Simulation summary

Within DFT-r2SCAN, InLaNi2 in Pmma, no. 51 is found to have a root-mean-square Fermi velocity of 0.44 ×10⁶ m/s, a ħω_ln of 10 meV, a λ-weighted rms phonon frequency √⟨ω²⟩ of 13 meV, an EPC constant λ × second moment of the phonon energy ⟨ω²⟩ of 63 meV², a λ-weighted median phonon energy of 11 meV and a highest phonon energy ħω_max of 29 meV.

Within DFT-r2SCAN, NbPZr in Pnma, no. 62 is found to have a root-mean-square Fermi velocity of 0.40 ×10⁶ m/s, a ħω_ln of 24 meV, a λ-weighted rms phonon frequency √⟨ω²⟩ of 27 meV, an EPC constant λ × second moment of the phonon energy ⟨ω²⟩ of 270 meV², a λ-weighted median phonon energy of 23 meV and a highest phonon energy ħω_max of 48 meV.

BaPdPtSb2 in I4/mmm, no. 139 was studied in PBEsol + spin-orbit coupling, where its root-mean-square Fermi velocity equals 0.47 ×10⁶ m/s, its ħω_ln equals 9.1 meV, its λ-weighted rms phonon frequency √⟨ω²⟩ equals 12 meV, its EPC constant λ × second moment of the phonon energy ⟨ω²⟩ equals 69 meV², its λ-weighted median phonon energy equals 9.2 meV and its highest phonon energy ħω_max equals 25 meV.

Within DFT-r2SCAN, W in Pm-3n, no. 223 is found to have a root-mean-square Fermi velocity of 0.67 ×10⁶ m/s, a N_↑(E_F) + N_↓(E_F) of 0.27 per eV per atom, a λ of 0.23, a transport e-ph coupling strength (λ_tr) of 0.22, an energy below which phonons contribute 50% of the transport coupling constant λ_tr of 18 meV and a phonon energy ħω below which 50% of the resistivity ρ(77 K) arises of 18 meV. In experiments on W (Im-3m), the electron–phonon coupling constant is 0.29 (empirical value).